Computed values

| Compound | Symmetry | Method | Result |
|---|---|---|---|
| Sr<sub>4</sub>SO<sub>3</sub> | P-43m | B1WC | unit cell volume 193.5 Å³; number of formula units Z 1 |
| CrTiO<sub>4</sub> | Cmmm | r²SCAN+U | unit cell volume (12 atoms) 120.7 Å³ |
| zinc-blende beryllium polonide | F-43m | r²SCAN+rVV10 | unit cell volume 200.4 Å³; number of formula units Z 4; volume per atom 25.05 Å³ |
| Zr<sub>3</sub>TaC | Pm-3m | DFT (PBEsol) | unit cell volume 91.57 Å³; number of atoms in the cell 5 |
| HfPtPdAg | I-4m2 | DFT (PBEsol) | unit cell volume (Z = 2) 129.4 Å³; volume per atom 16.17 Å³ |
| NaCo2InSe4 | P-3m1 | r²SCAN+rVV10 | unit cell volume (8 atoms) 179.4 Å³ |
| VPd | P4/mmm | HISS+SOC | unit cell volume (2 atoms) 27.42 Å³ |
| TiCu<sub>2</sub> | P6/mmm | optB88-vdW | unit cell volume 39.54 Å³; number of atoms in the cell 3 |